DFT results

silver pyrosulfate in C2/m, No. 12 was studied in r2SCAN, where its electron effective mass along the a axis equals 0.42 m₀, its electron effective mass along the b axis equals 0.50 m₀ and its me* (⊥ ab) equals 0.51 m₀.
Experimentally, SrTiO3 (Pm-3m) has a formation enthalpy of -1670.7 kJ/mol (cubic, 298 K). Within LAK, cubic strontium titanate is found to have a heat of formation of -3.5 eV/atom.
Hf2SiN in P6_3/mmc, No. 194 was studied in HSE06 (remark: without LO-TO splitting), where its highest-frequency Γ mode without LO–TO splitting equals 535 cm⁻¹.
Ca3PdIn3Sn2 in P-62m, No. 189 was studied in r2SCAN, where its electric field gradient Vzz at Sn equals -22.2 ×10²¹ V/m² and its ηQ(Sn) equals 0.00.
Within revTPSS, MgCd2HgS4 in I-42m, No. 121 (+0.8% uniaxial strain along [100]) is found to have an electron effective mass of 0.16 m₀.
CuFeRu2O6 in C2/m, No. 12 was studied in r²SCAN+U (remark: the magnetic order is undecided), where its net magnetization equals 0.2 Bohr magnetons per atom.
KRa2BiO5 in Immm, No. 71 was studied in r2SCAN, where its electron effective mass along [001] equals 0.49 m₀, its electron effective mass along the a axis equals 0.49 m₀ and its electron effective mass along the b axis equals 0.99 m₀.
CaNi4O8 in R-3m, No. 166 (-1% uniaxial strain along [0001]) was studied in HISS, where its V/N equals 12 Å³ per atom.